Computed values

HSE06 with spin–orbit coupling run on Th2N2Te (I4/mmm), electrons finished: max. power factor/τ (T = 300 K) = 17 ×10¹⁰ W/(m K² s), max. power factor/τ (T = 600 K) = 37 ×10¹⁰ W/(m K² s), max. power factor/τ (T = 900 K) = 57 ×10¹⁰ W/(m K² s)
HSE06 with spin–orbit coupling run on Ca3P3N7 (P2/c), valence-band holes finished: max. power factor/τ (T = 300 K) = 15 ×10¹⁰ W/(m K² s), max. power factor/τ (T = 600 K) = 27 ×10¹⁰ W/(m K² s), max. power factor/τ (T = 900 K) = 34 ×10¹⁰ W/(m K² s)
r2SCAN with spin–orbit coupling run on SnPbTe2 (P4/mmm), valence-band holes (remark: The undoped crystal's own electrons and holes change the coefficient by 10 μV/K or more up to 10¹⁹ per cm³ at 300 K, up to 10¹⁹ at 600 K and up to 10²⁰ at 900 K, and the second set's often at heavier doping and lower temperature too. Those values hang on the gap, and on giving electrons and holes the same relaxation time. r2SCAN usually makes a gap too narrow. HSE06 gives these bands a gap of 0.04 eV) finished: max. power factor/τ (T = 300 K) = 44 ×10¹⁰ W/(m K² s), max. power factor/τ (T = 600 K) = 91 ×10¹⁰ W/(m K² s), max. power factor/τ (T = 900 K) = 130 ×10¹⁰ W/(m K² s)
HSE06 with spin–orbit coupling run on Ag2InGaSe4 (I-4), holes finished: max. power factor/τ (T = 300 K) = 7.6 ×10¹⁰ W/(m K² s), max. power factor/τ (T = 600 K) = 24 ×10¹⁰ W/(m K² s), max. power factor/τ (T = 900 K) = 41 ×10¹⁰ W/(m K² s)
HSE06 with spin–orbit coupling run on ordered Sr0.8Ca0.2O (I4/m), valence-band holes finished: max. power factor/τ (T = 300 K) = 37 ×10¹⁰ W/(m K² s), max. power factor/τ (T = 600 K) = 81 ×10¹⁰ W/(m K² s), max. power factor/τ (T = 900 K) = 100 ×10¹⁰ W/(m K² s)
r2SCAN with spin–orbit coupling run on wurtz-kesterite SnZnLi2Se4, n-type carriers finished: max. power factor/τ (T = 300 K) = 10 ×10¹⁰ W/(m K² s), max. power factor/τ (T = 600 K) = 23 ×10¹⁰ W/(m K² s), max. power factor/τ (T = 900 K) = 30 ×10¹⁰ W/(m K² s)
r2SCAN with spin–orbit coupling run on SnAu2CaSe4 (I222), n-type carriers finished: max. power factor/τ (T = 300 K) = 6.7 ×10¹⁰ W/(m K² s), max. power factor/τ (T = 600 K) = 15 ×10¹⁰ W/(m K² s), max. power factor/τ (T = 900 K) = 21 ×10¹⁰ W/(m K² s)
HSE06 with spin–orbit coupling run on Rb2PdN2O4Cl2 (Cmce), valence-band holes finished: max. power factor/τ (T = 300 K) = 12 ×10¹⁰ W/(m K² s), max. power factor/τ (T = 600 K) = 25 ×10¹⁰ W/(m K² s), max. power factor/τ (T = 900 K) = 35 ×10¹⁰ W/(m K² s)
r2SCAN with spin–orbit coupling run on Ir2ZnS4 (Fd-3m), valence-band holes (remark: The undoped crystal's own electrons and holes change the coefficient by 10 μV/K or more up to 10¹⁸ per cm³ at 900 K, and the second set's often at heavier doping and lower temperature too. Those values hang on the gap, and on giving electrons and holes the same relaxation time. r2SCAN usually makes a gap too narrow. HSE06 gives these bands a gap of 2.13 eV) finished: max. power factor/τ (T = 300 K) = 35 ×10¹⁰ W/(m K² s), max. power factor/τ (T = 600 K) = 61 ×10¹⁰ W/(m K² s), max. power factor/τ (T = 900 K) = 77 ×10¹⁰ W/(m K² s)
HSE06 with spin–orbit coupling run on Ga4GeSb2Te (I-42m), n-type carriers finished: peak relaxation-time-normalized power factor at room temperature with S at least 100 μV K⁻¹ in absolute value = 4.5 ×10¹⁰ W/(m K² s), peak relaxation-time-normalized power factor at 600 K with S at least 100 μV K⁻¹ in absolute value = 18 ×10¹⁰ W/(m K² s), peak relaxation-time-normalized power factor at 900 K with S at least 100 μV K⁻¹ in absolute value = 61 ×10¹⁰ W/(m K² s)
r2SCAN with spin–orbit coupling run on PtZnTeO6 (P-31c), valence-band holes finished: max. power factor/τ (T = 300 K) = 21 ×10¹⁰ W/(m K² s), max. power factor/τ (T = 600 K) = 23 ×10¹⁰ W/(m K² s), max. power factor/τ (T = 900 K) = 21 ×10¹⁰ W/(m K² s)
HSE06 with spin–orbit coupling run on RbSrPO4 (Pnma), holes finished: max. power factor/τ (T = 300 K) = 7.7 ×10¹⁰ W/(m K² s), max. power factor/τ (T = 600 K) = 15 ×10¹⁰ W/(m K² s)
r2SCAN with spin–orbit coupling run on GaLa3O6 (Cmc21), valence-band holes (remark: The holes are so heavy that they may hop rather than move in bands, which the calculation assumes) finished: max. power factor/τ (T = 300 K) = 9.2 ×10¹⁰ W/(m K² s), max. power factor/τ (T = 600 K) = 12 ×10¹⁰ W/(m K² s), max. power factor/τ (T = 900 K) = 13 ×10¹⁰ W/(m K² s)
r2SCAN with spin–orbit coupling run on Sr8PtSi2O14 (C2), electrons finished: max. power factor/τ (T = 300 K) = 9.9 ×10¹⁰ W/(m K² s), max. power factor/τ (T = 600 K) = 10 ×10¹⁰ W/(m K² s), max. power factor/τ (T = 900 K) = 9.0 ×10¹⁰ W/(m K² s)
r2SCAN with spin–orbit coupling run on ZnSeO4 (Cmcm), valence-band holes finished: max. power factor/τ (T = 300 K) = 12 ×10¹⁰ W/(m K² s), max. power factor/τ (T = 600 K) = 30 ×10¹⁰ W/(m K² s), max. power factor/τ (T = 900 K) = 42 ×10¹⁰ W/(m K² s)
r2SCAN with spin–orbit coupling run on Zn2Sr2O2TeS (P3m1), n-type carriers (remark: The undoped crystal's own electrons and holes change the coefficient by 10 μV/K or more up to 10¹⁸ per cm³ at 900 K, and the second set's often at heavier doping and lower temperature too. Those values hang on the gap, and on giving electrons and holes the same relaxation time. r2SCAN usually makes a gap too narrow. HSE06 gives these bands a gap of 1.30 eV) finished: max. power factor/τ (T = 300 K) = 2.7 ×10¹⁰ W/(m K² s), max. power factor/τ (T = 600 K) = 7.5 ×10¹⁰ W/(m K² s), max. power factor/τ (T = 900 K) = 12 ×10¹⁰ W/(m K² s)